Computed values

Calculations on Ca3Cu4Si2 [C2/m] with r²SCAN yield an energy above hull of 50 meV/atom, a cohesive energy of 3.76 eV/atom, a states at Fermi level of 0.34 per eV per atom, an unenhanced Sommerfeld coefficient of 7.20 mJ/(mol K²) and a density of 4.08 g/cm³.
With r²SCAN, we obtain for tetragonal Ru2TmSi2 [I4/mmm, tetragonal] an energy above hull of 0.0 meV/atom, a states at Fermi level of 0.43 per eV per atom, an unenhanced Sommerfeld coefficient of 5.05 mJ/(mol K²) and a density of 8.75 g/cm³.
Calculations on orthorhombic lanthanum oxynitrate (LaO(NO3)) [Pcca, orthorhombic] with r²SCAN+rVV10 yield a vibrational entropy (50 K) of 12.0 J/(mol K), a vibrational entropy (100 K) of 39.0 J/(mol K), a vibrational entropy (200 K) of 87.6 J/(mol K), a vibrational entropy (298 K) of 124.8 J/(mol K), a vibrational entropy (600 K) of 205.8 J/(mol K) and a vibrational entropy (1000 K) of 274.8 J/(mol K).
Calculations on amorphous WN (atomic ratio W:N = 64:36) with r²SCAN (remark: a learned potential made the glass) yield a states at Fermi level of 0.41 per eV per atom and a bare Sommerfeld coefficient of 1.17 ×10⁻⁴ k_B/K per atom.
With r²SCAN, we obtain for Ti4InN [Cmcm] an energy above hull of 66 meV/atom, a cohesive energy of 5.12 eV/atom, a states at Fermi level of 0.60 per eV per atom, an unenhanced Sommerfeld coefficient of 8.46 mJ/(mol K²) and a density of 5.81 g/cm³.
Calculations on tetragonal Ni2WSi2 [I4/mmm, tetragonal] with PBEsol+DMFT yield an electronic heat capacity coefficient γ of 3.110 mJ/(mol K²).
With PBEsol+DMFT, we obtain for tetragonal Sn4AuCo [P4/mmm, tetragonal] an electronic heat capacity coefficient γ of 7.686 mJ/(mol K²).
Calculations on ZrTiN2 [Pmmn] with PBEsol yield a lowest optical phonon at the zone centre (negative if imaginary) of 164.8 cm⁻¹, a mean linear thermal expansion coefficient at 300 K of 6.761 10⁻⁶/K, a mean Grüneisen parameter at 300 K of 1.845, a heat capacity at constant pressure at 300 K of 78.32 J/(mol K) and an entropy at 298.15 K of 70.00 J/(mol K).
Calculations on cubic SnBi12O20 [I23, cubic] with r²SCAN yield an isochoric heat capacity (50 K) of 221 J/(mol K), an isochoric heat capacity (100 K) of 399 J/(mol K), an isochoric heat capacity (200 K) of 601 J/(mol K), an isochoric heat capacity (298 K) of 696 J/(mol K), an isochoric heat capacity (600 K) of 785 J/(mol K) and an isochoric heat capacity (1000 K) of 808 J/(mol K).
With r²SCAN+rVV10, we obtain for CoCrSe2 [Pmm2] an energy above hull of 179 meV/atom, a cohesive energy of 3.97 eV/atom, a states at Fermi level of 0.29 per eV per atom, an unenhanced Sommerfeld coefficient of 2.72 mJ/(mol K²) and a density of 5.42 g/cm³.
With a learned potential, harmonic, on a structure that the potential relaxed and DFT didn't, we obtain for rhombohedral Ti6ZrAlGdBa7O24 [R3m, rhombohedral] (element: Gd) a ratio of the lowest phonon gap's upper edge to its lower (1 if there is no gap) by a learned potential of 1.07, a zero-point energy by a learned potential of 61.0 meV per atom, a vibrational entropy at 298 K by a learned potential of 844 J/(mol K), a mean frequency of Gd's vibrations by a learned potential of 87 cm⁻¹ and a root-mean-square displacement of Gd along one axis at 298 K by a learned potential of 0.119 Å.
Calculations on monoclinic GaFe8Zn3O16 [Pm, monoclinic] with r²SCAN+U yield a vibrational entropy (50 K) of 22 J/(mol K), a vibrational entropy (100 K) of 104 J/(mol K), a vibrational entropy (200 K) of 319 J/(mol K), a vibrational entropy (298 K) of 512 J/(mol K), a vibrational entropy (600 K) of 938 J/(mol K) and a vibrational entropy (1000 K) of 1280 J/(mol K).
Calculations on tetragonal Sn3Pt12V [P4/mmm, tetragonal] with r²SCAN yield an energy above hull of 4 meV/atom, a cohesive energy of 5.59 eV/atom, a states at Fermi level of 0.38 per eV per atom, an unenhanced Sommerfeld coefficient of 14.4 mJ/(mol K²), a density of 17.89 g/cm³ and a formation energy with spin-orbit coupling of -0.387 eV/atom.
With r²SCAN, we obtain for trigonal In2Ti6N [P-3m1, trigonal] an energy above hull of 0.0 meV/atom, a cohesive energy of 4.85 eV/atom, a states at Fermi level of 0.59 per eV per atom, an unenhanced Sommerfeld coefficient of 12.51 mJ/(mol K²) and a density of 6.00 g/cm³.
Calculations on orthorhombic Ga5Cu3Y2 [Ibam, orthorhombic] with r²SCAN yield an energy above hull of 0.0 meV/atom, a cohesive energy of 3.95 eV/atom, a states at Fermi level of 0.35 per eV per atom, an unenhanced Sommerfeld coefficient of 8.3 mJ/(mol K²) and a density of 6.96 g/cm³.
With PBEsol+DMFT, we obtain for tetragonal Ga2NiCo [P4/mmm, tetragonal] an electronic heat capacity coefficient γ of 11.980 mJ/(mol K²).